First-principles data

formula  space group  system  theory  remark  result
SrTb₁.₅Sc₀.₅S₄  #62  random substitutional alloy  DFT (r2SCAN)  -  mixing enthalpy ΔH_mix 7.7 meV atom⁻¹; interaction parameter Ω 0.143 eV per shared site; theoretical density 4.71 g cm⁻³; volume in excess of the Vegard's law prediction 0.1 %
Hf₀.₅₂₄Ti₁.₄₇₆Cu  #139  random substitutional alloy  DFT (r2SCAN)  -  mixing enthalpy ΔH_mix 18.7 meV atom⁻¹; interaction parameter Ω 0.145 eV per shared site; theoretical density 7.83 g cm⁻³; volume in excess of the Vegard's law prediction 0.4 %
LuV0.75P0.25O4  I41/amd  random alloy  DFT (r2SCAN)  -  mixing enthalpy ΔH_mix 3.0 meV atom⁻¹; interaction parameter Ω 0.096 eV per shared site; theoretical density 6.35 g cm⁻³; volume in excess of the Vegard's law prediction 0.1 %
GaSe₀.₁₁₄Te₀.₈₈₆  #194  random substitutional alloy  r²SCAN+rVV10  -  mixing enthalpy ΔH_mix 5.4 meV atom⁻¹; interaction parameter Ω 0.108 eV per shared site; theoretical density 5.34 g cm⁻³; volume in excess of the Vegard's law prediction 0.4 %
ZnSnP₁.₂₅Sb₀.₇₅  #122  random substitutional alloy  r²SCAN+rVV10  -  mixing enthalpy ΔH_mix 40.1 meV atom⁻¹; interaction parameter Ω 0.342 eV per shared site; theoretical density 5.15 g cm⁻³; volume in excess of the Vegard's law prediction -0.2 %
CuB₀.₃₇₅Ga₀.₆₂₅Se₂  #122  random substitutional alloy  DFT (r2SCAN)  -  mixing enthalpy ΔH_mix 23.2 meV atom⁻¹; interaction parameter Ω 0.397 eV per shared site; theoretical density 5.62 g cm⁻³; volume in excess of the Vegard's law prediction 0.0 %
Cu₂CdSnSeS₃  #121  random substitutional alloy  DFT (r2SCAN)  -  mixing enthalpy ΔH_mix 3.5 meV atom⁻¹; interaction parameter Ω 0.037 eV per shared site; theoretical density 5.04 g cm⁻³; volume in excess of the Vegard's law prediction -0.1 %
CuFe₀.₅Ga₀.₅S₂  #122  random substitutional alloy  DFT (r2SCAN)  -  mixing enthalpy ΔH_mix 7.3 meV atom⁻¹; interaction parameter Ω 0.117 eV per shared site; spin magnetisation per atom 0.00 μB/atom; theoretical density 4.31 g cm⁻³; volume in excess of the Vegard's law prediction 0.4 %
Pt₀.₂₅Ir₀.₇₅Ge  #62  random substitutional alloy  DFT (r2SCAN)  -  mixing enthalpy ΔH_mix -33.2 meV atom⁻¹; interaction parameter Ω -0.354 eV per shared site; theoretical density 13.98 g cm⁻³; volume in excess of the Vegard's law prediction -0.4 %
Cu₀.₁₂₅Mg₀.₈₇₅WO₄  #13  random substitutional alloy  DFT (r2SCAN)  -  mixing enthalpy ΔH_mix 3.2 meV atom⁻¹; interaction parameter Ω 0.176 eV per shared site; spin magnetisation per atom 0.00 μB/atom; theoretical density 7.02 g cm⁻³; volume in excess of the Vegard's law prediction -0.4 %
LuBiRu₂O₇  #227  random substitutional alloy  DFT (r2SCAN)  -  mixing enthalpy ΔH_mix 0.7 meV atom⁻¹; interaction parameter Ω 0.016 eV per shared site; spin magnetisation per atom 0.00 μB/atom; theoretical density 8.74 g cm⁻³; volume in excess of the Vegard's law prediction 0.2 %
In₁.₅Sc₄.₅WO₁₂  #148  random substitutional alloy  DFT (r2SCAN)  -  mixing enthalpy ΔH_mix 12.1 meV atom⁻¹; interaction parameter Ω 0.205 eV per shared site; theoretical density 5.66 g cm⁻³; volume in excess of the Vegard's law prediction 0.1 %
Ag₁.₀₈₃Cu₁.₉₁₇PSe₄  #31  random substitutional alloy  DFT (r2SCAN)  -  mixing enthalpy ΔH_mix 15.6 meV atom⁻¹; interaction parameter Ω 0.181 eV per shared site; theoretical density 5.56 g cm⁻³; volume in excess of the Vegard's law prediction 0.3 %
Cu₂MgSiSe₃.₅₈₃S₀.₄₁₇  #31  random substitutional alloy  DFT (r2SCAN)  -  mixing enthalpy ΔH_mix 2.7 meV atom⁻¹; interaction parameter Ω 0.057 eV per shared site; theoretical density 4.57 g cm⁻³; volume in excess of the Vegard's law prediction 0.0 %
Ca₀.₃La₀.₇Mg₂Ni₉  #166  random substitutional alloy  DFT (r2SCAN)  -  mixing enthalpy ΔH_mix 0.7 meV atom⁻¹; interaction parameter Ω 0.042 eV per shared site; spin magnetisation per atom 0.28 μB/atom; theoretical density 7.14 g cm⁻³; volume in excess of the Vegard's law prediction 0.0 %
Cu₀.₇₅Ni₂.₂₅Pt  #221  random substitutional alloy  DFT (r2SCAN)  -  mixing enthalpy ΔH_mix 23.6 meV atom⁻¹; interaction parameter Ω 0.168 eV per shared site; spin magnetisation per atom 0.53 μB/atom; theoretical density 12.9 g cm⁻³; volume in excess of the Vegard's law prediction 0.2 %
Sc₀.₅Lu₁.₅Si₂O₇  #12  random substitutional alloy  DFT (r2SCAN)  -  mixing enthalpy ΔH_mix 3.1 meV atom⁻¹; interaction parameter Ω 0.090 eV per shared site; theoretical density 5.58 g cm⁻³; volume in excess of the Vegard's law prediction -0.1 %
Fe₃B₀.₂₅C₀.₇₅  #62  random substitutional alloy  DFT (r2SCAN)  -  mixing enthalpy ΔH_mix 5.1 meV atom⁻¹; interaction parameter Ω 0.108 eV per shared site; spin magnetisation per atom 1.78 μB/atom; theoretical density 7.64 g cm⁻³; volume in excess of the Vegard's law prediction 0.4 %
CdS0.375Te0.625  P63mc  random alloy  r²SCAN+rVV10  -  mixing enthalpy ΔH_mix 26.1 meV atom⁻¹; interaction parameter Ω 0.223 eV per shared site; theoretical density 5.53 g cm⁻³; volume in excess of the Vegard's law prediction -0.5 %
Cd0.879Pb0.121Te  F-43m  random alloy  r²SCAN+rVV10  The cell didn't keep the structure that is given, since its atoms moved up to 1.0 Å from their sites and it was strained by 4%, so its values are those of a distorted form  mixing enthalpy ΔH_mix 11.3 meV atom⁻¹; interaction parameter Ω 0.212 eV per shared site; theoretical density 5.95 g cm⁻³; volume in excess of the Vegard's law prediction -2.3 %
Sc0.7In1.3Si2O7  C2/m  random alloy  DFT (r2SCAN)  -  mixing enthalpy ΔH_mix 2.1 meV atom⁻¹; interaction parameter Ω 0.050 eV per shared site; theoretical density 4.45 g cm⁻³; volume in excess of the Vegard's law prediction 0.1 %
Ba₂Sn₀.₃₈₉Zr₀.₆₁₁O₄  #139  random substitutional alloy  DFT (r2SCAN)  -  mixing enthalpy ΔH_mix -3.5 meV atom⁻¹; interaction parameter Ω -0.104 eV per shared site; theoretical density 6.25 g cm⁻³; volume in excess of the Vegard's law prediction -0.1 %
ZnSnP₀.₅As₁.₅  #122  random substitutional alloy  r²SCAN+rVV10  -  mixing enthalpy ΔH_mix 2.8 meV atom⁻¹; interaction parameter Ω 0.030 eV per shared site; theoretical density 5.33 g cm⁻³; volume in excess of the Vegard's law prediction 0.0 %
Cu₂CdGeTeSe₃  #121  random substitutional alloy  r²SCAN+rVV10  -  mixing enthalpy ΔH_mix 10.7 meV atom⁻¹; interaction parameter Ω 0.115 eV per shared site; theoretical density 5.84 g cm⁻³; volume in excess of the Vegard's law prediction 0.0 %